[r²SCAN+rVV10] In2AlAsSe3 (P2221, orthorhombic): lowest optical vibration at Γ = 47 cm⁻¹, highest vibration at Γ, with the longitudinal shift = 446 cm⁻¹, largest principal static permittivity = 11.8
[r²SCAN+U] Mn3Ta2O8 (I41/a, tetragonal): lowest optical vibration at Γ = 37 cm⁻¹